According to DFT (r2SCAN), non-crystalline Ti60Zr40 (remark: a learned potential made the glass; some cells are partly ordered) has a Kubo–Greenwood electrical resistivity at 300 K of 167 μΩ·cm.

At the DFT (r2SCAN) level, non-crystalline Zr71Ta19Cu10 (at.%) (remark: a learned potential made the glass; some cells are partly ordered) shows a Kubo–Greenwood electrical resistivity at 300 K of 147 μΩ·cm.

According to DFT (r2SCAN), non-crystalline Ni64Zr19Ti17 (at.%) (remark: a learned potential made the glass; some cells are partly ordered) has a Kubo–Greenwood electrical resistivity at 300 K of 170 μΩ·cm.